Compound & Space group & Method & Result \\
\hline
tetragonal Os2TiSi2 & #139 & r²SCAN & volume of the unit cell 139.8 Å³; number of atoms in the cell 10 \\
ternary skutterudite Ge3Ir2S3 & - & r²SCAN+rVV10 & unit-cell volume (hexagonal axes) 1721 Å³; number of atoms in the cell 96; volume per atom 17.93 Å³ \\
trigonal Hg5CdS2Te4 & #156 & MACE-MPA-0 (machine-learned potential) & unit cell volume (Z = 1) 403.9 Å³; volume per atom 33.66 Å³ \\
rhombohedral Ta2YC2 & #166 & PBE & unit cell volume (hexagonal axes, 15 atoms) 220.1 Å³ \\
tetragonal Be2GeO4 & #122 & r²SCAN & unit cell volume (28 atoms) 243.9 Å³ \\
ZrCu4Cd & F-43m & r²SCAN-L & volume of the conventional unit cell (24 atoms) 350.3 Å³; volume per atom 14.60 Å³ \\
hexagonal Pd2Sb & #194 & r²SCAN & unit cell volume (6 atoms) 104.0 Å³ \\
Sc5SiS4 & I4/m & r²SCAN & volume of the unit cell 366.0 Å³; number of formula units Z 2; volume per atom 18.30 Å³ \\
monoclinic ordered Hf0.5Zr0.5TaS4 & #10 & PBE+D3(BJ) & volume of the unit cell (12 atoms) 239.6 Å³ \\
cubic Al4ZrSc & #216 & r²SCAN & conventional cell volume (24 atoms) 425.7 Å³ \\
monoclinic Al2Mg21O24 & #12 & r²SCAN & unit-cell volume (94 atoms) 873.3 Å³ \\
monoclinic SrSbO3 & #14 & r²SCAN & cell volume (20 atoms) 286.2 Å³; volume per atom 14.31 Å³ \\
tetragonal Cu2TmSi2 & #139 & r²SCAN & volume of the conventional unit cell 151.9 Å³; number of formula units Z 2; volume per atom 15.19 Å³ \\
monoclinic ZrCo3O5 & #7 & r²SCAN+U+rVV10 & unit cell volume 833.8 Å³; number of formula units Z 8 \\
MgSn2O5 & Cmcm & SevenNet-l3i5 (machine-learned potential) & cell volume V 433.1 Å³; number of atoms in the cell 32 \\
hexagonal VTa2N3 & #190 & r²SCAN & volume of the conventional unit cell (Z = 2) 128.3 Å³; volume per atom 10.69 Å³ \\